DFT results

[r2SCAN] tetragonal lead titanate in P4mm, #99 (remark: doubtful: two programs disagree under PBEsol): lattice parameter c = 4.358 Å [observed: a = 3.904, c = 4.151 Å (tetragonal)]
[HSE06] RbAu3Si in R3m, #160, biaxially strained by +1.5% in the (11-20) plane: lattice parameter c = 8.876 Å, mass density = 9.705 g cm⁻³, average nearest-neighbor distance ⟨dNN⟩ = 2.642 Å, shortest Si–X distance (X in the first shell) = 2.446 Å, largest Si–ligand distance in the first coordination shell = 2.667 Å, out-of-plane strain ε⊥ for the (11-20) orientation = -1.254 %
[HSE06] Cs3MoO3H3 in R3, #146, ε_[1-100] = +1%, uniaxial: lattice parameter c = 16.19 Å, mass density = 4.354 g cm⁻³, average nearest-neighbor distance ⟨dNN⟩ = 2.164 Å, shortest Cs–X distance (X in the first shell) = 2.914 Å, largest Cs–ligand distance in the first coordination shell = 3.248 Å, mean lateral strain ε_lat = -0.315 %